1. Pd2Te3 (R-3c): r2SCAN+rVV10 (remark: metallic, and in good metals electrons carry most of the heat) B/G 4.79, speed of longitudinal sound waves 3.65 km/s, shear wave velocity 1.47 km/s, average sound speed v$_{avg}$ 1.67 km/s, Debye temperature T$_{D}$ 171 K, minimum lattice thermal conductivity κ$_{min}$ 0.43 W/m·K
2. Al$_{3}$B$_{4}$HoO$_{12}$(11$\bar{2}$3) surface (R32), O termination above 2 O, O and Ho, from the bulk band edges: DFT-HSE06 (remark: 4f levels left out) surface ionisation energy 8.59 eV
3. P-62m TaN(10-11) on Cmce BaSiN2(010): r2SCAN+rVV10 closest atomic contact across the interface 2.95 Å, interfacial dipole shift 2.21 eV
4. Ca$_{3}$Mn$_{2}$O$_{14}$Si$_{4}$ (C2/c): r2SCAN+U elastic stiffness C11 144 GPa, elastic stiffness C12 63.5 GPa, elastic stiffness C13 65.4 GPa, elastic stiffness C22 168 GPa, elastic stiffness C23 65.8 GPa, elastic stiffness C33 195 GPa